{"formula": "rhombohedral Ga6InP7", "sg": "R3m", "case": "under biaxial strain of +2% in the (0001) plane", "xc": "DFT (LDA)", "computed direct gap Eg,dir [eV]": 0.868}
{"formula": "monoclinic Cu2O4Y", "sg": "C2/c", "xc": "DFT-r2SCAN", "remark": "without LO-TO splitting", "highest phonon wavenumber at q = 0 (without LO–TO splitting) [cm⁻¹]": 651}
{"formula": "tetragonal GeMgS4Zn", "sg": "I-4", "xc": "PET-OMat-S+D3(BJ) (machine-learned potential)", "cell volume per atom [Å3/atom]": 21.1}
{"formula": "orthorhombic CaO5Se2", "sg": "Pbca", "case": "Y_Ca center", "xc": "r²SCAN with HSE06 band edges", "zero-phonon line for hole capture in charge state 0 [eV]": 2.62, "relaxation energy E_rel (hole capture, initial charge 0) [eV]": 1.54, "average phonon energy for hole capture in charge state 0 [meV]": 43, "lower-bound estimate of the Huang–Rhys parameter S for hole trapping in charge state 0": 36.1, "classical NMP hole-capture barrier (initial charge state 0) [eV]": 0.19, "emission peak energy for radiative hole capture in charge state 0 [eV]": 1.08}
{"formula": "tetragonal InNbTi2", "sg": "P4/mmm", "xc": "DFT-r2SCAN", "maximum ρλ over the transport axes [×10⁻¹⁶ Ω m²]": 19.5}
{"formula": "B1 SrTe", "case": "T/K = 300", "xc": "r²SCAN+rVV10", "phonon frequency at which cumulative κ_lat reaches 50% of the total [cm⁻¹]": 62, "phonon frequency at which cumulative κ_lat reaches 90% of the total [cm⁻¹]": 96}
{"formula": "ScPtIn", "sg": "P-62m", "xc": "DFT-r2SCAN", "average vibrational frequency of the scandium atoms [cm⁻¹]": 169, "average vibrational frequency of the platinum atoms [cm⁻¹]": 91, "average vibrational frequency of the indium atoms [cm⁻¹]": 133}
{"formula": "Ta2W4Mo", "sg": "R-3m", "xc": "rev-vdW-DF2", "cell volume per atom [Å3/atom]": 16.4}